DFT results

DFT (r2SCAN) predicts that HfRuIrIn (F-43m) has a superconducting temperature at other mu star (0.10) of 0.00 K and a superconducting temperature at other mu star (0.16) of 0.00 K. DFT (r2SCAN) gives ScNi2Ga (Fm-3m) a superconducting temperature at other mu star (0.10) of 0.98 K and a superconducting temperature at other mu star (0.16) of 0.21 K. DFT (r2SCAN) predicts that B2 RhAl has a superconducting temperature at other mu star (0.10) of 0.00 K and a superconducting temperature at other mu star (0.16) of 0.00 K. DFT (r2SCAN) gives YZnSn (P63/mmc) a superconducting temperature at other mu star (0.10) of 0.00 K and a superconducting temperature at other mu star (0.16) of 0.00 K. DFT (r2SCAN) predicts that tetragonal ScCu4Si2 (P4_2/mnm, #136) has a superconducting temperature at other mu star (0.10) of 0.26 K and a superconducting temperature at other mu star (0.16) of 0.00 K. DFT (r2SCAN) predicts that tetragonal MoPd4 (I4/m, #87) has a superconducting temperature at other mu star (0.10) of 0.48 K and a superconducting temperature at other mu star (0.16) of 0.00 K. DFT (r2SCAN) gives thiospinel CuIr2S4 (Fd-3m, #227) a superconducting temperature at other mu star (0.10) of 3.4 K and a superconducting temperature at other mu star (0.16) of 1.4 K. DFT (r2SCAN) predicts that hexagonal BaAg5 (P6/mmm, #191) has a superconducting temperature at other mu star (0.10) of 1.2 K and a superconducting temperature at other mu star (0.16) of 0.41 K. DFT (r2SCAN) predicts that hexagonal YHg3 (P6_3/mmc, #194) has a superconducting temperature at other mu star (0.10) of 1.6 K and a superconducting temperature at other mu star (0.16) of 0.67 K. DFT (r2SCAN) predicts that rhombohedral Ti2Ir3In2 (R-3m, #166) has a superconducting temperature at other mu star (0.10) of 0.00 K and a superconducting temperature at other mu star (0.16) of 0.00 K. DFT (r2SCAN) predicts that Mo2BC (Cmcm) has a superconducting temperature at other mu star (0.10) of 11 K and a superconducting temperature at other mu star (0.16) of 7.3 K. DFT (r2SCAN) predicts that orthorhombic LaNiC2 (Amm2, #38) has a superconducting temperature at other mu star (0.10) of 13 K and a superconducting temperature at other mu star (0.16) of 7.5 K.